{"formula": "V5Cr", "sg": "Cmmm", "xc": "PBEsol", "remark": "doubtful: it relaxed to a cell whose proportions differ from the given one's by over 8%", "unit cell volume [Å³]": 151.1, "number of formula units Z": 2}
{"formula": "Sc8Ag4LiMg2Cu", "sg": "Imm2", "xc": "PET-OMat-S (machine-learned potential)", "unit cell volume [Å³]": 657.6, "number of atoms in the cell": 32}